Computed values

compound  symmetry  system  theory  remark  result
RbPaF6  Cmme  -  r²SCAN+rVV10  -  F 2p PDOS per atom integrated over occupied states 5.4; VBM-referenced center of mass of the occupied F 2p partial DOS -1.39 eV
PtRu2Ti3(110) slab  P4/mmm, tetragonal  t_film = 8.8 Å  r²SCAN  -  E_surf 2.01 J/m2
Ga2MgF6  C2/c, monoclinic  -  r²SCAN  -  m_e* at 27° from [101] 0.66 mₑ; b-axis electron effective mass 0.72 mₑ; m_e* at 27° from [10−1] 0.99 mₑ
PtRhLa4  P2_1/m, monoclinic  -  r²SCAN  -  interband ε_2 at 0.5 eV 85; interband ε_2 at 0.75 eV 57; interband ε_2 at 1 eV 38; interband ε_2 at 1.25 eV 31; interband ε_2 at 1.5 eV 23; interband ε_2 at 2 eV 14
pyrochlore Ir2Ca2O7  -  compare: mixture  PBEsol against the same mixture relaxed again  -  formation energy with respect to competing phases (PBEsol) -25 meV per atom
Sn5Cu6Y3  Immm, orthorhombic  -  r²SCAN  -  elastic tensor component C11 169 GPa; elastic tensor component C12 73.5 GPa; elastic tensor component C13 58.6 GPa; elastic tensor component C22 139 GPa; elastic tensor component C23 59.2 GPa; elastic tensor component C33 158 GPa
GaSc6Sb2  P-62m, hexagonal  -  r²SCAN  metallic, and in good metals electrons carry most of the heat  bulk/shear modulus ratio 1.74; longitudinal sound velocity v_L 5.33 km s⁻¹; shear wave velocity 3.04 km s⁻¹; average speed of sound 3.38 km s⁻¹; Debye temperature (Θ_D) 355 K; minimum phonon thermal conductivity 0.79 W m-1 K-1
SrHfN2  P4/nmm  at 600 K  r²SCAN  -  median MFP of heat-carrying phonons 5.0 nm; median group velocity of heat-carrying phonons 2.7 km s⁻¹; median τ of heat-carrying phonons 2.2 ps
Pd3Sr2Si2  C2/m, monoclinic  -  r²SCAN  -  average net Bader charge per Sr atom 1.36 e; average net Bader charge per Pd atom -0.84 e; average net Bader charge per Si atom -0.10 e
NbCoBa4O8  Cmmm, orthorhombic  -  r²SCAN+U  -  rms atomic displacement of barium per Cartesian direction at 298 K 0.082 Å; rms atomic displacement of cobalt per Cartesian direction at 298 K 0.072 Å; rms atomic displacement of niobium per Cartesian direction at 298 K 0.063 Å; rms atomic displacement of oxygen per Cartesian direction at 298 K 0.092 Å
4H-SiC  P63mc  interstitial Mn  HSE06  -  emission linewidth at 300 K for electron capture by the +2 charge state 0.43 eV
PaAg3Cl8  C222, orthorhombic  -  r²SCAN+rVV10  -  convex hull distance ΔE_hull 54 meV per atom; E_coh per atom 3.61 eV/atom; density 4.37 g/cc; heat of formation with spin-orbit effects included -1.378 eV/atom